DFT-HSE06 predicts that YBi2ScO8 (P2/c) has a computed smallest valence-to-conduction band separation at the same k-point of 2.36 eV and a computed E$_{gap}$ with SO coupling of 2.40 eV. r2SCAN+rVV10 predicts that Cs2H4TeO6 (C2/c) has a hole DOS mass m$_{dh}$ of 22 m0, an effective density of states for holes at room temperature of 2.6e+21 per cm³ and an energy offset between the first and second valence bands of 0.00 eV.